Computed values

crystal; space group; case; method; result
Li₃Ba₂NbN₄; C2/c, monoclinic; -; HSE06; "electronic permittivity 5.24; refractive index 2.29; birefringence 0.044; reflectance below the gap 0.154; electronic polarisability 21.5 Å³ per formula unit"
Ba₂InSbS₅; Cmc2₁, orthorhombic; -; HSE06 + SOC; undoped Seebeck coefficient (900 K) -194 μV/K
TiTaCo; Fmmm, orthorhombic; -; r²SCAN; "mean Bader charge (Ti) 1.18 e; mean Bader charge (Ta) 0.30 e; mean Bader charge (Co) -1.47 e"
CsRbSnCl₄; I4mm, tetragonal; -; r2SCAN+rVV10; "electron mass (in the ab plane) 0.25 m_e; electron mass (along c) 5.7 m_e"
RbKGeSeS2; C2/m; -; r2SCAN+rVV10; "quadrupole coupling size (K) 1.45 MHz; highest NQR line (K) 0.723 MHz; field gradient Vzz (Ge) -8.75 ×10²¹ V/m²; field gradient's asymmetry (Ge) 0.78; quadrupole coupling size (Ge) 41.4 MHz; highest NQR line (Ge) 6.56 MHz"
SiTeS; P2₁/c, monoclinic; -; optB86b-vdW; magnetic moment 0.0 μB/atom
NbMo₄Pt₂Al; P4̄m2, tetragonal; -; vdW-DF-cx; density of states within about 0.2 eV of the Fermi level 0.830 states/eV per atom
MoCoB₃; Cmcm, orthorhombic; -; r²SCAN; resistivity times mean free path along worst axis 21.3 ×10⁻¹⁶ Ω m²
MgZr₆N₈; Fm3̄m, cubic; -; PBEsol; formation energy -1.7 eV/atom
Ca₂Pd₃Sn; R3̄m, rhombohedral; -; r²SCAN; "absorption of a small sphere in water (400 to 700 nm) 29 μm²/μm³; absorption of a small sphere in water (700 to 1350 nm) 4.9 μm²/μm³"
Sr2Rh5B4; Fmmm; (111) surface, ending in Rh over Sr and, on the other side, ending in Sr over B; r²SCAN; "mean surface energy 1.72 J/m²; mean tensile surface stress averaged over directions 1.5 N/m"
MgHf₂Ga₂; P4/mbm, tetragonal; -; r²SCAN; "field gradient Vzz (Mg) 0.41 ×10²¹ V/m²; field gradient's asymmetry (Mg) 0.00; quadrupole coupling size (Mg) 1.96 MHz; highest NQR line (Mg) 0.588 MHz; field gradient Vzz (Hf) 14.9 ×10²¹ V/m²; field gradient's asymmetry (Hf) 0.67"
Ba₇Sn(BO₃)₆; R3̄, rhombohedral; -; r²SCAN; electron effective mass 0.72 m_e
NdSe₂; P2₁/c, monoclinic; -; r2SCAN+rVV10; "electrons per atom (filled shells, Nd 5d) 1.9; electrons per atom (filled shells, Se 4p) 4.5; band centre from the valence band top (filled shells, Se 4p) -3.06 eV"
AlAs; F-43m; Te migration by the vacancy mechanism, zinc-blende, on As's site, paired with a vacancy of As, charge 0; r²SCAN; "migration barrier (in all three dimensions) 2.57 eV; top of the highest hop in which the guest moves 2.32 eV"
AgBaCuSiTe₄; I4̄, tetragonal; temperature: 300; Boltzmann equation in PET-MAD, on a structure that the potential relaxed and DFT didn't; "mean lattice thermal conductivity at 300 K by the Boltzmann equation in a learned potential 0.56 W/(m K); lattice thermal conductivity in its best direction at 300 K by the Boltzmann equation in a learned potential 0.66 W/(m K); lattice thermal conductivity in its worst direction at 300 K by the Boltzmann equation in a learned potential 0.36 W/(m K); ratio of the best direction's lattice thermal conductivity to the worst's at 300 K by the Boltzmann equation in a learned potential 1.81; mean lattice thermal conductivity with one isotope of each element at 300 K by the Boltzmann equation in a learned potential 0.58 W/(m K); mean width of the phonons, as a share of their frequency, at 300 K by the Boltzmann equation in a learned potential 7.99 %"